{"formula": "K2AgCuCl6", "sg": "C2/m", "xc": "r²SCAN+U+rVV10", "energy above hull (E_hull) [meV per atom]": 21, "Fermi-level density of states [per eV per atom]": 0.13, "bare Sommerfeld coefficient [mJ/(mol K²)]": 3.1, "mass density [g/cc]": 3.21}